crystal, method, calculated least direct gap [eV]
nickelaustinite CaNi(AsO4)(OH), HSE06, 4.26